Task: estimate the r2SCAN+rVV10 with HSE06 band edges result for an Au(100) [Fm-3m] contact to Cu2ZnGeTe4(001) [I-4] (remark: this method failed a lab check: a barrier's change between two metals on one substrate).
Answer: electron barrier height 0.225 eV and hole barrier height 0.164 eV

Task: estimate the r2SCAN+rVV10 with HSE06 band edges result for the X1 oxyorthosilicate-type La2SiO5(−101)/Ir(001) interface.
Answer: electron barrier height 3.46 eV

Task: estimate the r2SCAN+rVV10 with HSE06 band edges result for a Re(10-10) [P6_3/mmc] contact to AlSb(110) [F-43m] (remark: this method failed a lab check: a barrier's change between two metals on one substrate).
Answer: electron barrier height 0.81 eV and hole barrier height 0.74 eV

Q: What does r2SCAN with HSE06 band edges give for a NiSi2/Cd2SeTe(110) stack (remark: this method failed a lab check: a barrier's change between two contacts on one III–V crystal; this method failed a lab check: a barrier's change between two nitrides or other such compounds on Si or Ge)?
A: The electron barrier height is 0.10 eV and the hole barrier height is 1.00 eV.

Q: What does r2SCAN+rVV10 with HSE06 band edges give for I4/mmm TaNi2(001) on I-42d SiO2(001) (remark: this method failed a lab check: a barrier's change between two metals on one substrate)?
A: The electron barrier height is 3.42 eV and the hole barrier height is 4.41 eV.

Q: What does r2SCAN with HSE06 band edges give for a PtSi/Si(111) stack, with Ga segregated at the interface (remark: this method failed its lab check)?
A: The electron barrier height is 0.69 eV and the hole barrier height is 0.43 eV.

Q: What does r2SCAN+rVV10 with HSE06 band edges give for Cu3Au(111) on Sr-ended SrHfO3(010) (orthorhombic perovskite structure)?
A: The electron barrier height is 2.65 eV.

Q: What does r2SCAN+rVV10 with HSE06 band edges give for 1L-MoSSe (Se side down) on a CoSi2(110) electrode (remark: this method failed a lab check: a barrier's change between two contacts, against spectra)?
A: The electron barrier height is 0.820 eV and the hole barrier height is 1.13 eV.

Q: What does r2SCAN+rVV10 with HSE06 band edges give for monolayer WSSe (Se side down) on Ti(10-11) (remark: this method failed a lab check: a barrier's change between two contacts, against spectra)?
A: The electron barrier height is 0.849 eV and the hole barrier height is 1.081 eV.

Q: What does r2SCAN+rVV10 with HSE06 band edges give for a FePd(001) [P4/mmm] contact to CaSnO3(100) [Pnma] (remark: this method failed a lab check: a barrier's change between two metals on one substrate)?
A: The electron barrier height is 0.183 eV and the hole barrier height is 4.02 eV.

Q: What does r2SCAN+rVV10 with HSE06 band edges give for a ZrGe2(010) [Cmcm] contact to SrWO4(001) [I4_1/a] (remark: this method failed a lab check: a barrier's change between two metals on one substrate)?
A: The electron barrier height is 1.25 eV and the hole barrier height is 4.70 eV.

Task: estimate the r2SCAN+rVV10 with HSE06 band edges result for a Rh(111) [Fm-3m] contact to MoS2(0001) [R3m] (remark: this method failed a lab check: a barrier's change between two metals on one substrate).
Answer: electron barrier height 0.64 eV and hole barrier height 0.77 eV

Q: What does r2SCAN+rVV10 with HSE06 band edges give for the ZrO2(210) (polar orthorhombic hafnia type)/Re(0001) interface?
A: The electron barrier height is 2.04 eV.

Task: estimate the r2SCAN with HSE06 band edges result for a Na/GaAs(110) stack (remark: this method failed a lab check: a barrier's change between two contacts on one III–V crystal; this method failed a lab check: a barrier's change between two nitrides or other such compounds on Si or Ge).
Answer: electron barrier height 0.59 eV and hole barrier height 0.63 eV

Q: What does r2SCAN+rVV10 with HSE06 band edges give for the wolframite-type ZnWO4(010)/W(110) interface?
A: The electron barrier height is 0.326 eV.

Q: What does r2SCAN with HSE06 band edges give for LaGe on GaN(10-10) (remark: this method failed its lab check)?
A: The electron barrier height is 1.01 eV and the hole barrier height is 2.14 eV.

Q: What does r2SCAN+rVV10 with HSE06 band edges give for the fluorite-type CdF2(110)/Pt(001) interface?
A: The electron barrier height is 1.65 eV.

Task: estimate the r2SCAN+rVV10 with HSE06 band edges result for an Al(100) [Fm-3m] contact to Gd2O3(110) [Ia-3], lattice match 2 (remark: this method failed a lab check: a barrier's change between two metals on one substrate; 4f levels left out).
Answer: electron barrier height 1.23 eV and hole barrier height 4.16 eV

Task: estimate the r2SCAN+rVV10 with HSE06 band edges result for a W(111) [Pm-3n] contact to BaMg2Sb2(0001) [P-3m1] (remark: this method failed a lab check: a barrier's change between two metals on one substrate).
Answer: electron barrier height 0.06 eV and hole barrier height 1.11 eV

Q: What does r2SCAN+rVV10 with HSE06 band edges give for I4/mmm Hf3Te2(001) on Fm-3m ZrO2(111) (remark: this method failed a lab check: a barrier's change between two metals on one substrate)?
A: The electron barrier height is 1.29 eV and the hole barrier height is 3.71 eV.

Task: estimate the r2SCAN+rVV10 with HSE06 band edges result for a Pt(110) [Fm-3m] contact to CaGa4O7(110) [C2/c] (remark: this method failed a lab check: a barrier's change between two metals on one substrate).
Answer: electron barrier height 1.38 eV and hole barrier height 3.10 eV

Q: What does r2SCAN+rVV10 with HSE06 band edges give for a HoHg(111) [Pm-3m] contact to AlN(10-10) [P6_3mc], lattice match 2 (remark: this method failed a lab check: a barrier's change between two metals on one substrate; 4f levels left out)?
A: The electron barrier height is 2.48 eV and the hole barrier height is 3.16 eV.

Task: estimate the r2SCAN with HSE06 band edges result for a Nb/InGaP2(110) stack (remark: this method failed a lab check: a barrier's change between two contacts on one III–V crystal; this method failed a lab check: a barrier's change between two nitrides or other such compounds on Si or Ge).
Answer: electron barrier height 0.858 eV and hole barrier height 0.876 eV

Q: What does r2SCAN with HSE06 band edges give for PtGa2 on β-Ga2O3(001) (remark: this method failed its lab check)?
A: The electron barrier height is 0.85 eV and the hole barrier height is 3.33 eV.